Ba2Zn3Ga4Ge (P-4m2) by DFT (r2SCAN) => principal component of the electric field gradient at the barium site -4.16 ×10²¹ V/m², asymmetry parameter η of the Ba EFG tensor 0.55, magnitude of CQ(Ba) 23.7 MHz, highest zero-field quadrupole resonance frequency of the Ba nuclei 12.5 MHz, principal component of the electric field gradient at the germanium site -8.33 ×10²¹ V/m², asymmetry parameter η of the Ge EFG tensor 0.00